LaRu₂GeN (Cmcm) by r²SCAN => elastic constant (C44) 62.2 GPa, elastic constant (C55) 92.8 GPa, elastic constant (C66) 67.1 GPa
Sc₄Mg₅In (C2/m) by r²SCAN => elastic constant (C11) 92.2 GPa, elastic constant (C12) 39.3 GPa, elastic constant (C13) 33.5 GPa, elastic constant (C22) 121 GPa, elastic constant (C23) 0.4 GPa, elastic constant (C33) 116 GPa
Ca₃LaNi₂ (C2/m) by r2SCAN+rVV10 => elastic constant (C44) 16.6 GPa, elastic constant (C55) 12.3 GPa, elastic constant (C66) 12.1 GPa, elastic constant (C15) 4.2 GPa, elastic constant (C25) -3.0 GPa, elastic constant (C35) 2.3 GPa
HfNb6Sn6 (P6/mmm) by r²SCAN => elastic constant (C11) 246 GPa, elastic constant (C12) 84.9 GPa, elastic constant (C13) 51.8 GPa, elastic constant (C33) 217 GPa, elastic constant (C44) 72.5 GPa
La2Rh4CuSb3 (P-4m2) by r²SCAN => elastic constant (C11) 182 GPa, elastic constant (C12) 77.6 GPa, elastic constant (C13) 117 GPa, elastic constant (C33) 176 GPa, elastic constant (C44) 46.0 GPa, elastic constant (C66) 27.7 GPa
Sr₃Ni₄Cu₂P₆ (Immm) by r²SCAN => elastic constant (C11) 195 GPa, elastic constant (C12) 60.0 GPa, elastic constant (C13) 31.5 GPa, elastic constant (C22) 97.6 GPa, elastic constant (C23) 62.2 GPa, elastic constant (C33) 186 GPa
RbAg(NO3)2 (P21/c) by r²SCAN => elastic constant (C46) 1.1 GPa
MgPd5 (C2/m) by r²SCAN => elastic constant (C44) 43.7 GPa, elastic constant (C55) 47.9 GPa, elastic constant (C66) 58.7 GPa, elastic constant (C15) 21.5 GPa, elastic constant (C25) -20.8 GPa, elastic constant (C35) 0.0 GPa
Y3Ge7 (Cmmm) by r²SCAN => elastic constant (C44) 43.4 GPa, elastic constant (C55) 62.5 GPa, elastic constant (C66) 46.6 GPa
gordonite (MgAl₂(PO₄)₂(OH)₂·8H₂O) by r²SCAN => elastic constant (C24) -7.5 GPa, elastic constant (C25) 0.6 GPa, elastic constant (C26) -0.1 GPa, elastic constant (C34) -11.2 GPa, elastic constant (C35) 0.1 GPa, elastic constant (C36) -0.9 GPa
orthorhombic Ba₂In₂O₅ by r²SCAN => elastic constant (C11) 156 GPa, elastic constant (C12) 91.2 GPa, elastic constant (C13) 77.3 GPa, elastic constant (C22) 154 GPa, elastic constant (C23) 59.6 GPa, elastic constant (C33) 164 GPa
InSbS₄ (P2/m) by r2SCAN+rVV10 => elastic constant (C44) 10.1 GPa, elastic constant (C55) 8.6 GPa, elastic constant (C66) 43.2 GPa, elastic constant (C15) 0.5 GPa, elastic constant (C25) -2.0 GPa, elastic constant (C35) 0.6 GPa
Sc₃SiC (Pm-3m) by r²SCAN => elastic constant (C11) 267 GPa, elastic constant (C12) 37.4 GPa, elastic constant (C44) 82.4 GPa
Ba₃Ni₂Zn₄ (C2/m) by r²SCAN => elastic constant (C11) 45.1 GPa, elastic constant (C12) 23.8 GPa, elastic constant (C13) 31.1 GPa, elastic constant (C22) 55.4 GPa, elastic constant (C23) 32.2 GPa, elastic constant (C33) 57.7 GPa
LaY₅Mg₆ (Cmmm) by r²SCAN => elastic constant (C11) 88.3 GPa, elastic constant (C12) 0.6 GPa, elastic constant (C13) 33.8 GPa, elastic constant (C22) 81.5 GPa, elastic constant (C23) 35.9 GPa, elastic constant (C33) 54.1 GPa
W₃FeB₃ (Cmcm) by r²SCAN => elastic constant (C44) 198 GPa, elastic constant (C55) 254 GPa, elastic constant (C66) 258 GPa
Ba2Ag (C2/m) by r²SCAN => elastic constant (C11) 19.2 GPa, elastic constant (C12) 9.9 GPa, elastic constant (C13) 6.4 GPa, elastic constant (C22) 24.3 GPa, elastic constant (C23) 7.1 GPa, elastic constant (C33) 29.1 GPa
CuB2S4O16 (P-1) by r²SCAN => elastic constant (C11) 36.1 GPa, elastic constant (C12) 18.1 GPa, elastic constant (C13) 16.3 GPa, elastic constant (C22) 90.8 GPa, elastic constant (C23) 31.9 GPa, elastic constant (C33) 66.4 GPa
La₂Y₃Ag₃ (Immm) by r²SCAN => elastic constant (C44) 16.0 GPa, elastic constant (C55) 14.8 GPa, elastic constant (C66) 25.7 GPa
MnInO3 (P63cm) by r2SCAN+U => elastic constant (C11) 244 GPa, elastic constant (C12) 157 GPa, elastic constant (C13) 136 GPa, elastic constant (C33) 321 GPa, elastic constant (C44) 98.8 GPa
Ba₇PdAg₄ (Cm) by r²SCAN => elastic constant (C11) 28.0 GPa, elastic constant (C12) 15.9 GPa, elastic constant (C13) 12.4 GPa, elastic constant (C22) 29.5 GPa, elastic constant (C23) 12.1 GPa, elastic constant (C33) 27.0 GPa
Zr6IrSb2 (P-62m) by r²SCAN => elastic constant (C11) 214 GPa, elastic constant (C12) 93.2 GPa, elastic constant (C13) 82.7 GPa, elastic constant (C33) 192 GPa, elastic constant (C44) 80.9 GPa
La₂AgIn₂ (C2/m) by r²SCAN => elastic constant (C11) 76.4 GPa, elastic constant (C12) 43.1 GPa, elastic constant (C13) 31.5 GPa, elastic constant (C22) 93.7 GPa, elastic constant (C23) 42.5 GPa, elastic constant (C33) 86.3 GPa
Co₂(AsO₄)Cl (P2₁/m) by r2SCAN+U => elastic constant (C11) 126 GPa, elastic constant (C12) 56.4 GPa, elastic constant (C13) 60.8 GPa, elastic constant (C22) 175 GPa, elastic constant (C23) 81.2 GPa, elastic constant (C33) 123 GPa